Calculated properties

[r2SCAN+U] Sr3Fe2O4Cl2 in I4/mmm, at 600 K: lattice thermal conductivity (a) = 2.4 W/(m K), lattice thermal conductivity (b) = 2.4 W/(m K), lattice thermal conductivity (c) = 0.72 W/(m K)
[r²SCAN] Au6Ca2Sn in P-3m1, No. 164: formation energy = -0.57 eV per atom